Simulation summary

orthorhombic SrTlI₃ (Cmcm) | r2SCAN shifted to the HSE06 gap + spin-orbit coupling | RI (long-wavelength limit): 2.10 | high-frequency dielectric constant: 4.41 | index of refraction at 589 nm: 2.20 | optical anisotropy Δn in the long-wavelength limit: 0.060 | birefringence at 589 nm: 0.073 | Abbe number (νd): 15